Calculated properties

Zr5AuIn4 [P4/mmm] | DFT-r2SCAN | real relative permittivity (n² − k²) at 633 nm: 2.5 | Im(ε) at 633 nm: 16
sodium tetrahydridoborate [Pnma] | DFT-r2SCAN | upper limit of the phonon spectrum: 2469 cm^-1 | DOS-weighted average phonon frequency ω_av: 985 cm^-1 | Θ_D from the first moment of the phonon DOS: 1889 K | largest gap in the vibrational density of states (VDOS): 1083 cm^-1 | zero-point energy (ZPE): 183.1 meV/atom | c_V(298 K): 1.88 J/(g K)
Si(001)/SiO2 interface with a dimer and interstitial H, 1.69×10¹⁴ cm⁻² | DFT-r2SCAN (remark: an idealized interface; this method failed its lab check) | segregation energy from bulk Si: -0.79 eV | ΔV_dopant (electron energy, SiO2 − Si): -0.15 eV
LaPd2Bi [P63/mmc] | DFT-r2SCAN | principal component of the electric field gradient at the lanthanum site: -1.95 ×10²¹ V/m² | EFG asymmetry (La): 0.00 | unsigned quadrupole coupling constant (QCC) of La: 9.71 MHz | frequency of the uppermost La NQR line: 2.08 MHz | principal component of the electric field gradient at the palladium site: 2.18 ×10²¹ V/m² | EFG asymmetry (Pd): 0.00
VPdAu [I4mm] | r2SCAN+SOC | magnetic anisotropy energy density: 0.64 MJ/m³ | E_MCA: 0.19 meV per magnetic atom
NaFe2Mo3O12 [P-1] | r2SCAN+U | calculated min. direct gap: 0.72 eV
ordered Fe3Al0.5Ga0.5 [P4/mmm], 1/1 SL | DFT-PBEsol | calculated band gap E_g: 0.00 eV
Sr2Pd4Zn3Ga [P-4m2] | DFT-r2SCAN | spectral reflectance R(λ) at 450 nm: 54 % | spectral reflectance R(λ) at 550 nm: 66 % | spectral reflectance R(λ) at 633 nm: 69 % | spectral reflectance R(λ) at 650 nm: 69 %
C24H16Cl2CuN2O4 [P-1] | r2SCAN+rVV10 | effective density of states in the valence band at 300 K: 9.8e+20 per cm³ | valence-band separation E_v1 − E_v2 within the VBM spin channel: 0.57 eV | energy offset to the valence-band maximum of the other spin channel: 0.49 eV
Na3Sr3GaP4 [P63mc] | r2SCAN+rVV10 shifted to the HSE06 gap | calculated absorption onset energy minus bandgap: 0.21 eV | direct optical absorption onset E_onset at 10 μm⁻¹: 2.75 eV | direct absorption coefficient at 589 nm: 2.5 per μm | η_max of an ideal 0.5 μm thick solar cell (direct transitions only): 26.7 %
Sc2ZrGa9 [P4/mmm] | DFT-r2SCAN | width of the hyperbolic frequency range: 0.00 eV | mean imaginary part of the interband dielectric function from 800 to 2500 nm: 29
Mg14ZnGa(20-21) surface [P-6m2] | DFT-r2SCAN | γ_surf: 0.72 J/m^2
B20 chromium monosilicide | r2SCAN0 | E_form: 0.11 eV atom⁻¹ [measured: formation enthalpy -15 kcal/mol (298 K)]
Rb4LaCe3Te8 [R-3m] | r2SCAN+rVV10 | E above hull: 0.0 meV/atom | energy of cohesion: 4.22 eV atom⁻¹ | mass density: 5.00 g/cm³ | SOC-corrected formation energy: -1.677 eV atom⁻¹
AgZn3InSe5 [P1] | DFT-PBEsol | calculated E_g (direct): 0.570 eV
Ca2SnN2 [C2/m] | DFT-HSE06 | frequency of the lowest Γ-point optical mode (negative values denote imaginary frequencies): -167.5 cm^-1
Fe4Ga2O9(010) surface [Cc], on: anion | r2SCAN+U | adsorption energy of atomic hydrogen on a surface anion: -1.33 eV
niobium(V) iodide [P-1] | r2SCAN shifted to the HSE06 gap+SOC | calculated absorption onset energy minus bandgap: 0.12 eV | direct optical absorption onset E_onset at 10 μm⁻¹: 1.39 eV | direct absorption coefficient at 589 nm: 39 per μm | η_max of an ideal 0.5 μm thick solar cell (direct transitions only): 28.3 %
AmGe(PO4)2 [C2/m] | DFT-HSE06 | calculated band gap E_g: 1.68 eV
Cu2HgGeSe2S2(001) surface [C2], terminated by a half-occupied layer of Hg, with Se beneath | DFT-r2SCAN | direction-averaged surface stress (tensile positive): 0.0 N/m
In5P3S3 [Pmm2], temperature: 300 K | r2SCAN+rVV10 | phonon frequency below which 50% of the heat is carried for a grain size of 100 nm: 55 cm^-1 | phonon frequency below which 90% of the heat is carried for a grain size of 100 nm: 126 cm^-1
MnIrZn2 [Fm-3m] | DFT-r2SCAN | volume per atom: 13.7 Å3/atom
YFe5P3 [Pnma] | DFT-r2SCAN | maximum integrated spin magnetization within an atomic sphere: 2.91 Bohr magnetons | average spin splitting in the highest 1 eV of occupied states: 0.019 eV | average spin splitting within 1 eV above the conduction band minimum: 0.012 eV | maximal spin polarization P of the charge current: 6 % | ΔE (lowest non-altermagnetic order minus lowest altermagnetic order): 11 meV per magnetic atom
monolayer MoSi2N4 on As(0001) | r2SCAN+rVV10 | ideal work of separation (unrelaxed): 0.262 J/m^2 | interlayer spacing at the contact: 3.426 Å | work function Φ of the contact: 4.577 eV | vacuum-level shift ΔE_vac upon sheet adsorption: -0.211 eV
CaCu3Ga2Sb2O12 [Pn-3] | DFT-r2SCAN | bulk modulus: 208 GPa
YFe4As2 [P42/mnm] | DFT-r2SCAN | free-carrier plasma frequency: 2.76 eV | Fermi velocity v_F (rms): 3.17 ×10⁵ m/s | product of resistivity and mean free path: 24.4 ×10⁻¹⁶ Ω m² | smallest principal plasma frequency: 2.33 eV | maximum plasma frequency: 3.46 eV | resistivity–mean free path product along the best axis: 16.6 ×10⁻¹⁶ Ω m²
HfZr4O [C2/c] | r2SCAN with the coupling to phonons | electronic specific heat coefficient γ calculated with r2SCAN: 10.44 mJ/(mol K²)
C10H16Cl4CoN6O2 [C2/c] | r2SCAN+rVV10 | E above hull: 146 meV/atom | energy of cohesion: 4.50 eV atom⁻¹ | mass density: 1.85 g/cm³
GaPSiTe [P3m1] | MGGAC (remark: doubtful) | CBM effective mass: 0.31 mₑ
SrCaZn10 [Pmmm] | DFT-r2SCAN | worst-axis resistivity scaling figure of merit ρ_0 × λ: 15.2 ×10⁻¹⁶ Ω m²
C17H15N3O4S [P-1], Cl on O's site, site 2i at 0.48 0.56 0.74 | r2SCAN+rVV10 with HSE06 band edges | donor level (+1/0) above E_v: 0.51 eV | donor level (+1/0) below E_c: 2.42 eV | acceptor level (0/-1) above E_v: 2.56 eV
KCdAsO4(0001) surface [R-3] | DFT-r2SCAN | surface ionization potential: 5.65 eV